DFT results

Formula  Symmetry  Theory  Result
trigonal Al₂GaIn₃N₆  P3m1, trigonal  GGA-PBEsol  unit cell volume 313.7 Å³; number of formula units Z 2
tetragonal ZrHfGe₂O₈  I4̄, tetragonal  GGA-PBE  unit cell volume (24 atoms) 255.6 Å³
tetragonal OsFeSi₂  P4/mmm, tetragonal  r²SCAN  unit cell volume (4 atoms) 46.20 Å³
monoclinic Al₅Cu₃IrRu  Cm, monoclinic  HSE  unit cell volume 284.2 Å³; number of formula units Z 2